DFT results

Calculations on CuSnF6 (I4/m, No. 87) with SevenNet-l3i5 (machine-learned potential) yield a unit cell volume (16 atoms) of 251.5 Å³ and a volume per atom of 15.72 Å³. With PBE, we obtain for RbSnIO6 (P312, No. 149) a unit cell volume (Z = 1) of 161.4 Å³. Calculations on Cu3SbTe4 (Pmn2_1, No. 31) with r²SCAN+D3(BJ)-ATM yield a unit cell volume (Z = 2) of 438.7 Å³. With vdW-DF, we obtain for ordered Zr1.5Ti0.5N (Amm2, No. 38) a unit cell volume (12 atoms) of 188.8 Å³. With r2SCAN, we obtain for In4Al3P6Sb (Cm, No. 8) a unit cell volume (28 atoms) of 685.3 Å³. Calculations on Rb2NaLiCa4I12 (C2/m, No. 12) with r2SCAN yield a unit cell volume of 3542 Å³ and a number of formula units Z of 4. With PBE, we obtain for ordered Ba0.5Sr0.5ZrO3 (I4mm, No. 107) a unit cell volume of 297.5 Å³ and a number of atoms in the cell of 20. With PBEsol, we obtain for ScNi (Pm-3m, No. 221) a unit cell volume of 30.42 Å³ and a number of atoms in the cell of 2. With PET-MAD-S 1.6+D3(BJ) (machine-learned potential), we obtain for C6H5ClN2 (P-1, No. 2) a unit cell volume of 320.2 Å³ and a number of atoms in the cell of 28. Calculations on Ta2Al3Pb (Fmmm, No. 69) with PBEsol yield a unit cell volume (Z = 4) of 525.0 Å³. Calculations on CdZnCr3O8 (P6_3mc, No. 186) with PBE+U yield a unit cell volume of 303.7 Å³ and a number of atoms in the cell of 26. Calculations on chalcopyrite AgInSe2 (I-42d) with r²SCANh yield a unit cell volume of 447.5 Å³ and a number of atoms in the cell of 16. Calculations on Mg5ZnO6 (P-6m2, No. 187) with r2SCAN yield a unit cell volume (12 atoms) of 132.1 Å³ and a volume per atom of 11.01 Å³. With revPBE, we obtain for tetragonal sodium tetrathioantimonate a unit cell volume of 412.0 Å³ and a number of formula units Z of 2. With rVV10, we obtain for GeSb2Te4 (R3m) a unit cell volume (hexagonal axes, 21 atoms) of 688.0 Å³. With PBEsol, we obtain for ordered CdS0.25Se0.5Te0.25 (Amm2, No. 38) a unit cell volume of 460.6 Å³ and a number of atoms in the cell of 16. With HSE12s+SOC, we obtain for HfTa2CN2 (I4mm, No. 107) a unit cell volume of 132.7 Å³ and a number of formula units Z of 2. With SevenNet-l3i5 (machine-learned potential), we obtain for ordered Hf0.5Zr0.5SiO4 (Cm, No. 8) a unit cell volume (24 atoms) of 287.6 Å³ and a volume per atom of 11.98 Å³. Calculations on HfSiO4 (P63mc) with r2SCAN yield a unit cell volume (Z = 2) of 274.2 Å³. Calculations on Ga5AlN6 (P3m1) with PET-OMat-S+D3(BJ) (machine-learned potential) yield a unit cell volume (12 atoms) of 135.9 Å³ and a volume per atom of 11.32 Å³. With HSE06, we obtain for Ba3ScAlO6 (I4mm, No. 107) a unit cell volume of 346.6 Å³, a number of formula units Z of 2 and a volume per atom of 15.75 Å³. With HSE06+D3(BJ), we obtain for C7H8Se (P2_1, No. 4) a unit cell volume of 339.6 Å³ and a number of atoms in the cell of 32. With SevenNet-l3i5 (machine-learned potential), we obtain for Hg2PI (R3m, No. 160) (remark: doubtful: it relaxed to a cell whose proportions differ from the given one's by over 8%) a unit cell volume (hexagonal axes, 12 atoms) of 423.1 Å³. With r2SCAN, we obtain for Pr2Cd6O8(O2) (P-1, No. 2) a unit cell volume (Z = 4) of 1020 Å³. With PET-MAD-S 1.6 (machine-learned potential), we obtain for Au2Cu2SnSb (I4mm) a unit cell volume of 222.3 Å³ and a number of formula units Z of 2. Calculations on TaAuNi2 (I4/mmm, No. 139) with MACE-MPA-0 (machine-learned potential) yield a unit cell volume of 114.2 Å³ and a number of atoms in the cell of 8. Calculations on chalcopyrite silver indium ditelluride with HISS yield a unit cell volume of 539.8 Å³ and a number of atoms in the cell of 16. With vdW-DF-C09, we obtain for ScBiS2 (C2/c, No. 15) a unit cell volume of 388.3 Å³ and a number of atoms in the cell of 16. With r²SCAN+rVV10, we obtain for Cs2MgSnSe4 (I-42m) a unit cell volume of 518.4 Å³ and a number of atoms in the cell of 16. Calculations on LiCa3Ni (P21/m) with r2SCAN yield a unit cell volume of 302.2 Å³ and a number of formula units Z of 2. Calculations on Ba5As2O2 (Ima2, No. 46) with r²SCAN+rVV10 yield a unit cell volume (Z = 4) of 1143 Å³. With PBEsol, we obtain for MgLa2N2 (I4/mmm) a unit cell volume (Z = 2) of 188.9 Å³.